Computed values

| compound | space group | functional | result |
|---|---|---|---|
| ZrNbCo | Fddd | r²SCAN | EFG V_zz (Zr) -12.1 ×10²¹ V/m²; electric field gradient asymmetry η at the zirconium nucleus 0.59; magnitude of the Zr quadrupole coupling constant 51.3 MHz; highest zero-field quadrupole resonance frequency of the Zr nuclei 14.5 MHz; EFG V_zz (Nb) 2.87 ×10²¹ V/m²; electric field gradient asymmetry η at the niobium nucleus 0.76 |
| BaDy2PdO5 | P4/mbm | r²SCAN | EFG V_zz (Ba) -8.39 ×10²¹ V/m²; electric field gradient asymmetry η at the barium nucleus 0.00; magnitude of the Ba quadrupole coupling constant 47.9 MHz; highest zero-field quadrupole resonance frequency of the Ba nuclei 23.9 MHz |
| Sc3Mg2Zr | P4/mmm | r²SCAN | EFG V_zz (Mg) -0.51 ×10²¹ V/m²; electric field gradient asymmetry η at the magnesium nucleus 0.00; magnitude of the Mg quadrupole coupling constant 2.44 MHz; highest zero-field quadrupole resonance frequency of the Mg nuclei 0.732 MHz; EFG V_zz (Zr) 3.37 ×10²¹ V/m²; electric field gradient asymmetry η at the zirconium nucleus 0.00 |
| C2H8Cl2MnN4O2 | Iba2 | r2SCAN+rVV10 | EFG V_zz (O) 13.0 ×10²¹ V/m²; electric field gradient asymmetry η at the oxygen nucleus 0.75; magnitude of the O quadrupole coupling constant 8.05 MHz; highest zero-field quadrupole resonance frequency of the O nuclei 2.22 MHz; EFG V_zz (Cl) -4.71 ×10²¹ V/m²; electric field gradient asymmetry η at the chlorine nucleus 0.48 |
| VIr2Pt | Ama2 | r²SCAN | EFG V_zz (V) -1.82 ×10²¹ V/m²; electric field gradient asymmetry η at the vanadium nucleus 0.85; magnitude of the V quadrupole coupling constant 2.29 MHz; highest zero-field quadrupole resonance frequency of the V nuclei 0.452 MHz |
| PbFeZr(PO4)3 | R3c | r2SCAN+U | EFG V_zz (Pb) -36.7 ×10²¹ V/m²; electric field gradient asymmetry η at the lead nucleus 0.00; EFG V_zz (Fe) 0.83 ×10²¹ V/m²; electric field gradient asymmetry η at the iron nucleus 0.00; EFG V_zz (Zr) -0.27 ×10²¹ V/m²; electric field gradient asymmetry η at the zirconium nucleus 0.00 |
| Na3Cd4F12 | Im-3 | r²SCAN | EFG V_zz (Na) 2.20 ×10²¹ V/m²; electric field gradient asymmetry η at the sodium nucleus 0.26; magnitude of the Na quadrupole coupling constant 5.53 MHz; highest zero-field quadrupole resonance frequency of the Na nuclei 2.79 MHz; EFG V_zz (Cd) 3.32 ×10²¹ V/m²; electric field gradient asymmetry η at the cadmium nucleus 0.00 |
| C12H18Cl2N2O2 | P-1 | r2SCAN+rVV10 | EFG V_zz (O) -14.0 ×10²¹ V/m²; electric field gradient asymmetry η at the oxygen nucleus 0.83; magnitude of the O quadrupole coupling constant 8.64 MHz; highest zero-field quadrupole resonance frequency of the O nuclei 2.35 MHz; EFG V_zz (N) -2.16 ×10²¹ V/m²; electric field gradient asymmetry η at the nitrogen nucleus 0.21 |
| C6H8K2O8 | P21/c | r2SCAN+rVV10 | EFG V_zz (K) -2.36 ×10²¹ V/m²; electric field gradient asymmetry η at the potassium nucleus 0.48; magnitude of the K quadrupole coupling constant 3.44 MHz; highest zero-field quadrupole resonance frequency of the K nuclei 1.78 MHz |
| LiLaTh2N4 | Cmcm | r²SCAN | EFG V_zz (Li) 0.20 ×10²¹ V/m²; electric field gradient asymmetry η at the lithium nucleus 0.42; magnitude of the Li quadrupole coupling constant 0.197 MHz; highest zero-field quadrupole resonance frequency of the Li nuclei 0.101 MHz; EFG V_zz (La) 10.9 ×10²¹ V/m²; electric field gradient asymmetry η at the lanthanum nucleus 0.43 |
| Fr4H2S | I-42d | r2SCAN+rVV10 | EFG V_zz (S) 0.53 ×10²¹ V/m²; electric field gradient asymmetry η at the sulfur nucleus 0.00; magnitude of the S quadrupole coupling constant 0.888 MHz; highest zero-field quadrupole resonance frequency of the S nuclei 0.444 MHz |
| LaRh6Sn4 | P-6m2 | r²SCAN | EFG V_zz (La) -5.80 ×10²¹ V/m²; electric field gradient asymmetry η at the lanthanum nucleus 0.00; magnitude of the La quadrupole coupling constant 28.9 MHz; highest zero-field quadrupole resonance frequency of the La nuclei 6.19 MHz |
| Cs2Co3FeF12 | R-3m | r2SCAN+U | EFG V_zz (Cs) -0.17 ×10²¹ V/m²; electric field gradient asymmetry η at the cesium nucleus 0.00; magnitude of the Cs quadrupole coupling constant 0.014 MHz; highest zero-field quadrupole resonance frequency of the Cs nuclei 0.003 MHz; EFG V_zz (Co) -11.1 ×10²¹ V/m²; electric field gradient asymmetry η at the cobalt nucleus 0.75 |
| K2GeCl4F2 | C2/m | r²SCAN | EFG V_zz (F) 15.4 ×10²¹ V/m²; electric field gradient asymmetry η at the fluorine nucleus 0.01 |
| DyRhGe2 | Immm | r²SCAN | EFG V_zz (Rh) -6.75 ×10²¹ V/m²; electric field gradient asymmetry η at the rhodium nucleus 0.80 |
| Ca2ZnAl7 | P-4m2 | r²SCAN | EFG V_zz (Ca) 0.96 ×10²¹ V/m²; electric field gradient asymmetry η at the calcium nucleus 0.13; magnitude of the Ca quadrupole coupling constant 0.947 MHz; highest zero-field quadrupole resonance frequency of the Ca nuclei 0.203 MHz; EFG V_zz (Zn) -2.74 ×10²¹ V/m²; electric field gradient asymmetry η at the zinc nucleus 0.00 |
| Ca3VPd12 | P4/mmm | r²SCAN | EFG V_zz (V) -1.53 ×10²¹ V/m²; electric field gradient asymmetry η at the vanadium nucleus 0.00; magnitude of the V quadrupole coupling constant 1.93 MHz; highest zero-field quadrupole resonance frequency of the V nuclei 0.413 MHz |
| Ba2RhOF6 | Cc | r²SCAN | EFG V_zz (Rh) 12.2 ×10²¹ V/m²; electric field gradient asymmetry η at the rhodium nucleus 0.66; EFG V_zz (O) -7.94 ×10²¹ V/m²; electric field gradient asymmetry η at the oxygen nucleus 0.42; magnitude of the O quadrupole coupling constant 4.92 MHz; highest zero-field quadrupole resonance frequency of the O nuclei 1.43 MHz |
| Ba3LaScS6 | R-3c | r2SCAN+rVV10 | EFG V_zz (Ba) 5.49 ×10²¹ V/m²; electric field gradient asymmetry η at the barium nucleus 0.39; magnitude of the Ba quadrupole coupling constant 31.3 MHz; highest zero-field quadrupole resonance frequency of the Ba nuclei 16.1 MHz; EFG V_zz (La) -19.3 ×10²¹ V/m²; electric field gradient asymmetry η at the lanthanum nucleus 0.00 |
| Ag2TaV2S6 | P-1 | r²SCAN | EFG V_zz (V) -4.13 ×10²¹ V/m²; electric field gradient asymmetry η at the vanadium nucleus 0.62; magnitude of the V quadrupole coupling constant 5.20 MHz; highest zero-field quadrupole resonance frequency of the V nuclei 1.07 MHz |
| TiNF | Pmmn | r2SCAN+rVV10 | EFG V_zz (Ti) 4.18 ×10²¹ V/m²; electric field gradient asymmetry η at the titanium nucleus 0.66; magnitude of the Ti quadrupole coupling constant 25.0 MHz; highest zero-field quadrupole resonance frequency of the Ti nuclei 5.11 MHz; EFG V_zz (N) -0.40 ×10²¹ V/m²; electric field gradient asymmetry η at the nitrogen nucleus 0.13 |
| Sb2SiTe4 | R-3m | r2SCAN+rVV10 | EFG V_zz (Si) 0.23 ×10²¹ V/m²; electric field gradient asymmetry η at the silicon nucleus 0.00 |
| Rb2Li14Pb3O14 | Immm | r²SCAN | EFG V_zz (Rb) -3.75 ×10²¹ V/m²; electric field gradient asymmetry η at the rubidium nucleus 0.53; magnitude of the Rb quadrupole coupling constant 12.1 MHz; highest zero-field quadrupole resonance frequency of the Rb nuclei 6.33 MHz |
| Fe2CoSi | Pmmm | r²SCAN | EFG V_zz (Co) 3.06 ×10²¹ V/m²; electric field gradient asymmetry η at the cobalt nucleus 0.54; magnitude of the Co quadrupole coupling constant 31.0 MHz; highest zero-field quadrupole resonance frequency of the Co nuclei 6.44 MHz; EFG V_zz (Si) 1.78 ×10²¹ V/m²; electric field gradient asymmetry η at the silicon nucleus 0.68 |